DFT results

At the r2SCAN meta-GGA level, Ti2Ag (space group I4/mmm) shows a binding energy per atom relative to free atoms of 4.11 eV/atom. According to r2SCAN+rVV10, almandine garnet Al2Fe3Si3O12 has a binding energy per atom relative to free atoms of 6.16 eV/atom.